First-principles data

formula; symmetry; functional; remark; net magnetic moment [μB per formula unit]
KSbS2; Cc; HSE06+D3; -; 0.00
Na₂MnSnSe₄; I4̄, no. 82; TASK; -; 0.00
LuAl(BO₃)₂; R3̄, no. 148; PBE0; -; 0.00
CeNi2Si; R-3m; r²SCAN; -; 0.00
TiVZnGa; F-43m; r²SCAN; -; 3.99
Ni₃PtCu; C2/m, no. 12; r²SCAN; -; 2.22
Zr₇Ta₈CrC₁₆; P1̄, no. 2; GGA-PBEsol; -; 0.00
CoPdNi₄; C2/m, no. 12; HSE; "doubtful: the cells may be in different spin or electronic states, so their differences needn't come from the stated change; another spin order may be lower"; 5.53
Ca2SmPbN; P4/mmm; GGA-PBE; 4f moments left out; 0.00
K3NaLi2(BO3)2; C2; GGA-PBE; -; 0.00
Gd₂MgRhO₆; P2₁/c, no. 14; r²SCAN; -; 13.0
Ac₂Ti₂O₇; Fd3̄m, no. 227; r2SCAN+U; -; 0.00
Na₄SrLa₃Ta₂V₆O₂₄; C2, no. 5; r²SCAN; the magnetic order is undecided; 7.00
L12 Fe₃Ga; Pm3̄m, no. 221; revPBE; -; 7.06
SrBiO₂Cl; I4mm, no. 107; HSE; -; 0.00
AlIr₂O₆; Pbcn, no. 60; r²SCAN; -; 0.80
Rh₂Au₃Zn₃; Pmma, no. 51; r²SCAN; -; 0.00
Tb₂Ni₂Cd₃; Cmmm, no. 65; r²SCAN; 4f moments left out; 0.00
Fe3PdNi6; P21/m; r²SCAN; another spin order may be lower; 13.75
Ho₃Al₂; P4₂/mnm, no. 136; r²SCAN; 4f moments left out; 0.00
Sr₃CuFe₂O₆; P4/mmm, no. 123; r²SCAN; another spin order may be lower; 6.94
CaFe₃Ti₄O₁₂; Im3̄, no. 204; r2SCAN+U; the magnetic order is undecided; 12.0
Rb₂PrTe₂Br; P3̄m1, no. 164; r2SCAN+rVV10; 4f moments left out; 0.00
Cu₂WBr₆; R3̄, no. 148; rVV10; "doubtful; another spin order may be lower"; 2.00
Co₂PtNi; Pmmm, no. 47; HSE; another spin order may be lower; 5.21
ZrNi2Al3; P6/mmm; r²SCAN; -; 0.00
ThAlGeSi; Cmcm, no. 63; r²SCAN; -; 0.00
VTaO4; F222; GGA-PBEsol; another spin order may be lower; 1.94
Ca3In; P63/mmc; r²SCAN; -; 0.85
Fe₂Ni₃Be; P4/mmm, no. 123; r²SCAN; the magnetic order is undecided; 7.04
Li₂Mg₂Hf₃N₆; R3̄m, no. 166; r²SCAN; -; 0.00
Rb3MgMn2F9; P-3m1; r2SCAN+U; -; 0.00